First-principles data

Formula & Space group & Method & Remark & Pugh's ratio B/G & Longitudinal acoustic velocity [km/s] & Speed of sound (transverse waves) [km/s] & Debye velocity [km/s] & ΘD [K] & Minimum lattice thermal conductivity [W/(m·K)] \\
\hline
Ga1 O6 Sm3 & #36 & r2SCAN & - & 2.36 & 5.61 & 2.92 & 3.27 & 401 & 1.1 \\
Cu1 Zn3 & #25 & r2SCAN & metallic, and in good metals electrons carry most of the heat & 2.02 & 4.82 & 2.63 & 2.94 & 370 & 1.0 \\
corundum-type In2O3 & R-3c & r2SCAN & - & 2.58 & 6.08 & 3.08 & 3.45 & 440 & 1.2 \\
La2TeF4 & R-3m & r2SCAN & - & 2.15 & 4.83 & 2.59 & 2.89 & 328 & 0.81 \\